First-principles data

According to r2SCAN+rVV10, Rb₂KYBr₆ (No. 14) has a mean Rb Bader volume of 29.5 Å3, a mean K Bader volume of 21.1 Å3, a mean Y Bader volume of 14.6 Å3 and a mean Br Bader volume of 44.3 Å3.